Computed values

formula	symmetry	system	functional	remark	result
BiMnO3	C2/c	-	r²SCAN+U shifted to the HSE06 gap	-	static refractive index n(0) 2.67; ion-clamped dielectric constant 7.13; n at 589 nm 2.98; zero-frequency electronic birefringence Δn(0) 0.099; Δn(589 nm) 0.284; direct optical absorption onset E$_{onset}$ at 1 μm⁻¹ 1.71 eV
RuSbO4	P2_1/c	at 300 K	DFT-r2SCAN	-	lattice thermal conductivity 41 W/mK; lattice thermal conductivity κ$_{l}$ in the absence of isotopic disorder 42 W/mK; κ$_{lat}$ (grain size 100 nm) 20 W/mK; lattice thermal diffusivity α$_{L}$ 15 mm²/s; C$_{V}$ 2.69 MJ/(m³ K); heat-capacity-weighted anharmonic linewidth (% of frequency) 0.61
tetragonal Pd$_{7}$SbTe$_{2}$	I4/mmm	-	DFT-r2SCAN	-	number of electrons in occupied 4d states per Pd atom 9.3; centroid of the occupied Pd 4d PDOS (E$_{F}$ = 0) -3.02 eV; number of electrons in occupied 5s states per Sb atom 1.6; centroid of the occupied Sb 5s PDOS (E$_{F}$ = 0) -10.27 eV; number of electrons in occupied 5p states per Sb atom 3.2; centroid of the occupied Sb 5p PDOS (E$_{F}$ = 0) -4.59 eV
TaCo3	P63/mmc	(10-10) surface, 8.8 Å film	HSEsol	-	magnetization M 0.8 μ_B/atom
C25H35NO4	P1	-	r²SCAN+rVV10	-	bulk modulus 10 GPa
rhombohedral CAl$_{4}$Cl$_{6}$O	R3m	at 1 GPa	G0W0+BSE	-	lowest direct exciton binding energy 1.372 eV; lowest optically allowed excitonic transition energy 3.403 eV; 589 nm refractive index with excitonic contributions included 1.977
cubic In$_{2}$LaCa	Fm$\bar{3}$m	-	DFT-r2SCAN	-	average Ca Bader charge 1.32 e; average La Bader charge 1.22 e; average In Bader charge -1.27 e
tetragonal Zn$_{3}$CuPd$_{4}$	I4/mmm	-	DFT-r2SCAN	-	product of resistivity and electron mean free path along the least favourable axis 15.9 ×10⁻¹⁶ Ω m²
hexagonal CaSHBr	P6$_{3}$mc	-	r²SCAN+rVV10	-	magnetization M 0.0 μ_B/atom
tetragonal InZn$_{4}$Au$_{5}$	P4/mmm	-	DFT-r2SCAN	-	principal EFG component V$_{zz}$ at the In site -2.02 ×10²¹ V/m²; EFG asymmetry parameter η at the In site 0.00; absolute value of eQV_zz/h at the indium nucleus 37.7 MHz; highest nuclear quadrupole resonance frequency of indium 6.28 MHz
tetragonal Eu$_{4}$SrO$_{5}$	I4/m	-	DFT-r2SCAN	-	bulk modulus 102 GPa
cubic Sn$_{2}$Rh	Fm$\bar{3}$m	+1% biaxial strain in the (001) plane	DFT-PBEsol	without LO-TO splitting	maximum zone-center phonon frequency (no LO-TO splitting) 160 1/cm
Cu2Sb-type AlMnGe	P4/nmm	at 20 GPa	DFT-HSE06	-	lowest Γ-point phonon frequency excluding acoustic modes (imaginary reported as negative) 130.8 1/cm
Cu2NiMn3(PO4)6	P1	-	r²SCAN+U shifted to the HSE06 gap	-	static refractive index n(0) 2.02; ion-clamped dielectric constant 4.09; n at 589 nm 2.25; zero-frequency electronic birefringence Δn(0) 0.070; Δn(589 nm) 0.148; direct optical absorption onset E$_{onset}$ at 1 μm⁻¹ 2.11 eV
monoclinic CoCaSi$_{2}$	P2$_{1}$/m	-	DFT-r2SCAN	-	Drude plasma frequency 3.15 eV; square root of the mean-square Fermi velocity 4.46 ×10⁵ m/s; product of resistivity and mean free path 23.7 ×10⁻¹⁶ Ω m²; smallest principal plasma frequency 2.28 eV; Drude plasma energy (maximum over directions) 3.84 eV; resistivity–mean free path product along the best axis 17.2 ×10⁻¹⁶ Ω m²
trigonal GaIn$_{2}$La$_{3}$	P$\bar{3}$m1	-	DFT-r2SCAN	-	principal EFG component V$_{zz}$ at the In site -1.42 ×10²¹ V/m²; EFG asymmetry parameter η at the In site 0.00; absolute value of eQV_zz/h at the indium nucleus 26.5 MHz; highest nuclear quadrupole resonance frequency of indium 4.42 MHz; principal EFG component V$_{zz}$ at the Ga site 1.76 ×10²¹ V/m²; EFG asymmetry parameter η at the Ga site 0.00